Task: estimate the r2SCAN+rVV10 result for trigonal MoCo3Si5 (molybdenum cobalt silicide) (space group P3m1).
Answer: cell volume V 116.9 Å³ and number of formula units Z 1

Task: estimate the r2SCAN+rVV10 result for orthorhombic LaCo2Sb2 (lanthanum cobalt antimonide) (space group Fmmm).
Answer: cell volume V (20 atoms) 405.7 Å³

Task: estimate the r2SCAN+rVV10 result for Al2SnS4 (space group P43212).
Answer: cell volume V 647.6 Å³ and number of formula units Z 4

Q: What does r2SCAN give for tetragonal intermetallic Ir2CuAl (space group P4mm)?
A: The cell volume V (Z = 1) is 52.89 Å³.